Computed values

At the HSE06 with spin–orbit coupling level, the GaAs/GaP0.8125As0.1875 heterojunction grown on GaAs(001) shows an electron barrier from the first layer into the second of 0.115 eV, a hole barrier from the first layer into the second of 0.214 eV, a computed first layer's gap of 1.30 eV and a computed second layer's gap of 1.63 eV.

At the DFT (r2SCAN) level, Ce2ReAl3 (P63/mmc) shows a computed band gap of 0.00 eV.